DFT results

compound; symmetry; case; theory; remark; result
BiTaO4; Pnna; Sm on Bi's site, in the growth that favours it most; r²SCAN with HSE06 band edges; -; formation energy at the VBM for charge state 0 0.85 eV
AgBHg₂S₄; Pmn2₁; Hg on the Ag site (Hg_Ag), Δμ at the growth limit of lowest defect ΔHf; r²SCAN with HSE06 band edges; -; "formation energy at the VBM for charge state +1 -0.74 eV; formation energy at the VBM for charge state -1 2.26 eV"
N₂O₃Ti₃; Cm; C on the N site (C_N), 2a position, fractional coordinates 0.56, 0, 0.36, equilibrated with the crystal's decomposition phases; r²SCAN with HSE06 band edges; further charges may be stable; "formation energy at the VBM for charge state +1 2.81 eV; formation energy at the VBM for charge state 0 4.38 eV; formation energy at the VBM for charge state -1 5.39 eV"
CdInSbTe; R3m; O on the Sb site (O_Sb), Δμ at the growth limit of lowest defect ΔHf; r²SCAN+rVV10 with HSE06 band edges; -; "formation energy at the VBM for charge state +1 1.67 eV; formation energy at the VBM for charge state 0 2.42 eV; formation energy at the VBM for charge state -1 3.21 eV; formation energy at the VBM for charge state -2 4.40 eV; formation energy at the VBM for charge state -3 5.64 eV"
Ba₃O₇Zr₂; I4/mmm; Er on the Ba site (Er_Ba), 4e site at (0, 0, 0.19), most favorable growth conditions for the defect; r²SCAN with HSE06 band edges; -; "formation energy at the VBM for charge state +1 -2.20 eV; formation energy at the VBM for charge state 0 2.48 eV"
O₁₂Sc₆Te; R3̄; vacancy on the Te sublattice (V_Te), Δμ at the growth limit of lowest defect ΔHf; r²SCAN with HSE06 band edges; further charges may be stable; "formation energy at the VBM for charge state +4 2.92 eV; formation energy at the VBM for charge state +3 3.80 eV; formation energy at the VBM for charge state +2 5.48 eV; formation energy at the VBM for charge state +1 7.25 eV; formation energy at the VBM for charge state 0 9.23 eV; formation energy at the VBM for charge state -1 11.22 eV"
ordered In₀.₂Al₀.₈Sb; Imm2; O on the Sb site (O_Sb), 2b lattice site, (x, y, z) = (0, 0.5, 0.22), growth limit where this defect forms most easily; r²SCAN+rVV10 with HSE06 band edges; -; "formation energy at the VBM for charge state +1 2.66 eV; formation energy at the VBM for charge state -1 3.09 eV; formation energy at the VBM for charge state -3 6.40 eV"
Sr(OH)2; Pnma; La on Sr's site, in the growth that favours it most; r²SCAN with HSE06 band edges; further charges may be stable; formation energy at the VBM for charge state +1 -2.94 eV
Cu₂MgO₄; I4₁/a; Cu self-interstitial (Cuᵢ), atomic chemical potentials pinned by the products of host decomposition; r²SCAN with HSE06 band edges; further charges may be stable; "formation energy at the VBM for charge state +3 -0.32 eV; formation energy at the VBM for charge state +2 0.07 eV; formation energy at the VBM for charge state +1 1.36 eV"
4H-germanium; -; substitutional Al impurity (Al_Ge), 4e site at (0, 0, 0.09), most favorable growth conditions for the defect; r²SCAN with HSE06 band edges; -; "formation energy at the VBM for charge state 0 0.22 eV; formation energy at the VBM for charge state -1 0.24 eV"
pseudowollastonite (calcium metasilicate); C2/c; H in an interstitial position (Hᵢ), Δμ at the growth limit of lowest defect ΔHf; r²SCAN with HSE06 band edges; -; "formation energy at the VBM for charge state +1 -2.19 eV; formation energy at the VBM for charge state 0 2.99 eV; formation energy at the VBM for charge state -1 6.26 eV"
MgGeTe2; R-3m; substitutional Sm on the Ge site, at the chemical potential limit most favorable to the defect; r²SCAN+rVV10 with HSE06 band edges; -; "formation energy at the VBM for charge state +1 -0.22 eV; formation energy at the VBM for charge state 0 0.41 eV"
tetragonal lead monoxide; -; C on the O site (C_O), Δμ at the growth limit of lowest defect ΔHf; r²SCAN+rVV10 with HSE06 band edges; further charges may be stable; "formation energy at the VBM for charge state +4 1.59 eV; formation energy at the VBM for charge state +3 1.63 eV; formation energy at the VBM for charge state +2 2.38 eV; formation energy at the VBM for charge state +1 3.65 eV; formation energy at the VBM for charge state 0 5.15 eV; formation energy at the VBM for charge state -1 5.92 eV"
P₁₄SnZn; Pnma; Ge on the P site (Ge_P), 8d site (0.02, 0.58, 0.85), growth conditions most favorable to the defect; r²SCAN with HSE06 band edges; further charges may be stable; "formation energy at the VBM for charge state 0 1.08 eV; formation energy at the VBM for charge state -1 1.64 eV"
ordered Hg₀.₅Cd₀.₅O; R3̄m; F on the O site (F_O), atomic chemical potentials pinned by the products of host decomposition; r²SCAN with HSE06 band edges; further charges may be stable; "formation energy at the VBM for charge state +1 -0.41 eV; formation energy at the VBM for charge state 0 1.21 eV"
hexagonal Ga2S3; P61; S vacancy, site 6a at 0.0 0.35 0.87, in the growth that favours it most; r²SCAN with HSE06 band edges; further charges may be stable; "formation energy at the VBM for charge state +2 -0.39 eV; formation energy at the VBM for charge state +1 1.03 eV; formation energy at the VBM for charge state 0 1.46 eV"